Sn2AgGeTe4 [P2/m]
functional: r²SCAN+rVV10
electrons per atom (filled shells, Ag 4d): 9.9
band centre from the Fermi level (filled shells, Ag 4d): -4.37 eV
electrons per atom (filled shells, Sn 5s): 1.8
band centre from the Fermi level (filled shells, Sn 5s): -6.49 eV
electrons per atom (filled shells, Sn 5p): 2.1
electrons per atom (filled shells, Ge 4s): 1.9

Ga3AcSr [Cmcm]
functional: DFT-r2SCAN
electrons per atom (filled shells, Ga 4p): 2.4
band centre from the Fermi level (filled shells, Ga 4p): -1.98 eV

SrMgF4 [Cmcm]
functional: DFT-r2SCAN
electrons per atom (filled shells, F 2p): 5.8
band centre from the valence band top (filled shells, F 2p): -1.32 eV

Zn3Ir2Ti4 [C2/m]
functional: DFT-r2SCAN
electrons per atom (filled shells, Ti 3d): 3.0
band centre from the Fermi level (filled shells, Ti 3d): -2.10 eV
electrons per atom (filled shells, Ir 5d): 8.0
band centre from the Fermi level (filled shells, Ir 5d): -3.56 eV
electrons per atom (filled shells, Zn 3d): 9.9
band centre from the Fermi level (filled shells, Zn 3d): -7.54 eV

Rb3CmP2S8 [P2_1]
functional: r²SCAN+rVV10
electrons per atom (filled shells, S 3p): 4.7
band centre from the valence band top (filled shells, S 3p): -2.27 eV

Cu2K3CsAs2 [Pm]
functional: r²SCAN+rVV10
electrons per atom (filled shells, As 4s): 1.7
band centre from the valence band top (filled shells, As 4s): -9.83 eV
electrons per atom (filled shells, As 4p): 4.6
band centre from the valence band top (filled shells, As 4p): -1.54 eV

Ga4Ir2Rh [I4/mmm]
functional: DFT-r2SCAN
electrons per atom (filled shells, Ga 4p): 2.1
band centre from the Fermi level (filled shells, Ga 4p): -4.92 eV

Ni4CaP3 [P4/mmm]
functional: DFT-r2SCAN
electrons per atom (filled shells, Ni 3d): 8.9
band centre from the Fermi level (filled shells, Ni 3d): -2.37 eV
electrons per atom (filled shells, P 3p): 4.0
band centre from the Fermi level (filled shells, P 3p): -5.08 eV

IrNi3La2Si4 [P4mm]
functional: DFT-r2SCAN
electrons per atom (filled shells, Ir 5d): 8.1
band centre from the Fermi level (filled shells, Ir 5d): -3.20 eV
electrons per atom (filled shells, Si 3p): 2.9
band centre from the Fermi level (filled shells, Si 3p): -3.41 eV

ZnNi5 [P-62m]
functional: DFT-r2SCAN
electrons per atom (filled shells, Ni 3d): 8.9
band centre from the Fermi level (filled shells, Ni 3d): -2.07 eV
electrons per atom (filled shells, Zn 3d): 10
band centre from the Fermi level (filled shells, Zn 3d): -7.37 eV

IrCoTa [C2/m]
functional: DFT-r2SCAN
electrons per atom (filled shells, Ta 5d): 4.0
band centre from the Fermi level (filled shells, Ta 5d): -3.37 eV
electrons per atom (filled shells, Co 3d): 7.7
band centre from the Fermi level (filled shells, Co 3d): -2.34 eV
electrons per atom (filled shells, Ir 5d): 7.9
band centre from the Fermi level (filled shells, Ir 5d): -3.69 eV

ScAc3Rb4S8 [R-3m]
functional: r²SCAN+rVV10
electrons per atom (filled shells, Rb 4p): 6.0
band centre from the valence band top (filled shells, Rb 4p): -9.95 eV
electrons per atom (filled shells, Sc 3d): 1.5
electrons per atom (filled shells, Ac 6d): 1.8
electrons per atom (filled shells, Ac 5f): 0.5
band centre from the valence band top (filled shells, Ac 5f): -2.04 eV